Simulation summary

formula & symmetry & system & method & remark & result & expt. \\
\hline
rhombohedral B2NSb & R3m & - & LDA & - & DOS near E_F (about ±0.2 eV) 0.201 states/eV per atom; mean Fermi speed 4.135 10⁵ m/s & - \\
K4In2O3 & C2/m & (110) surface & r2SCAN+rVV10 & - & semilocal ionisation potential IP = E_vac − E_V 1.94 eV; surface electron affinity χ from a semilocal functional 1.07 eV & - \\
orthorhombic PtMnO4 & Fdd2 & - & r2SCAN+U & - & formation enthalpy -1.27 eV/atom & - \\
cubic TaHf3 & Fm-3m & - & r2SCAN & - & D_calc 14.07 g/cm^3; formation energy with respect to competing phases 198 meV atom⁻¹; cohesive energy (E_coh) 6.60 eV/atom; density of states at the Fermi level 1.31 per eV per atom & - \\
rhombohedral Ti2LaNaO6 & R32 & - & r2SCAN & - & electronic part of the relative permittivity at the r²SCAN level 5.86 & - \\
tetragonal AlIn2As3 & I-4m2 & - & PBEsol & - & minimum optical phonon frequency ω_min at the Γ point (imaginary modes negative) 50.45 cm⁻¹; κ_l,avg (300 K) 14.63 W/m-K; κ_ph(300 K) perpendicular to the c axis 16.51 W/m-K; κ_l,avg (300 K, no isotope scattering) 14.64 W/m-K & - \\
hexagonal BiSnRh6As3 & P-6m2 & - & the learned potential PET-MAD, at its own relaxed structure and not DFT's & - & MLIP-relaxed volume 16.38 Å³/atom; formation energy from geometry optimization with a machine learning interatomic potential alone -0.417 eV/atom; energy above the hull after geometry optimization with a machine-learning force field alone 74 meV atom⁻¹ & - \\
tetragonal TiSiC2 & P-4m2 & +1% biaxial strain in the (110) plane & PBE & - & computed bandgap energy 0.34 eV & - \\
tetragonal VZrSi & P4/nmm & - & r2SCAN & the magnetic order is undecided & largest local moment 0.32 Bohr magnetons; μ_0M 0.00 T; abs(P(E_F)) 0.0 %; energy gain of the FM state over the most stable alternative spin configuration 0.0 meV per magnetic atom & - \\
rhombohedral Sn4As3 (10-11) surface & R-3m & 10.6 Å film & PBEsol & - & E_surf 0.59 J m⁻² & - \\
γ-GaSe & R3m & - & r2SCAN+D4 & - & net magnetic moment μ 0.00 Bohr magnetons per atom & - \\
orthorhombic CrFeCoO4 & Imma & - & r2SCAN+U & - & net magnetic moment μ 0.29 Bohr magnetons per atom & CrFeCoO4 (spinel, Fd-3m): saturation moment per atom = 0.143 μB (4 K) \\
tetragonal AuNa5I4 & I4/mmm & - & r2SCAN & - & D_calc 4.20 g/cm^3; formation energy with respect to competing phases 57 meV atom⁻¹; cohesive energy (E_coh) 2.58 eV/atom & - \\
trigonal SnAgAuIn & P3m1 & - & r2SCAN & - & V/N 22.7 Å³/atom & - \\
tetragonal PtCs2O4 & I4/mmm & - & r2SCAN+rVV10 & - & largest local moment 0.46 Bohr magnetons; μ_0M 0.00 T; energy gain of the FM state over the most stable alternative spin configuration -3 meV per magnetic atom & - \\
orthorhombic Au2CsAs & Pnma & - & r2SCAN & - & D_calc 7.61 g/cm^3; cohesive energy (E_coh) 3.06 eV/atom & - \\
tetragonal B2AsSb & P-4m2 & +2.4% biaxial strain in the (001) plane & PBE+D4 & - & minimum optical phonon frequency ω_min at the Γ point (imaginary modes negative) 154.8 cm⁻¹ & - \\
rhombohedral GeSi3 & R3m & - & GFN1-xTB (tight binding) & - & V/N 22.5 Å³/atom & - \\
hexagonal PdSb & P63/mmc & on the lattice of NiSb & PBEsol & - & computed bandgap energy 0.00 eV & unstrained PdSb (B8_1, P63/mmc): band gap = 0 eV (a metal, no gap) \\
Rb2H & R-3m & - & r2SCAN+rVV10 & - & V/N 43.5 Å³/atom & - \\
hexagonal BaV3O12AsTe & P63 & - & PBEsol & - & V/N 13.8 Å³/atom & - \\
tetragonal AlRh4Ti2Ge & P4/nmm & - & r2SCAN & - & D_calc 8.95 g/cm^3; cohesive energy (E_coh) 5.77 eV/atom; density of states at the Fermi level 0.41 per eV per atom & - \\
Ga-doped Si with a doping level of 10^17.5 cm⁻³ and a growth temperature of 720 °C & - & - & VASP (PBEsol with hybrid band edges) & an upper limit & log10 of the number of compensating elementary charges per cm³ 12 & - \\
tetragonal VTaP & I4/mmm & - & PBEsol & - & D_calc 10.62 g/cm^3; density of states at the Fermi level 0.59 per eV per atom & - \\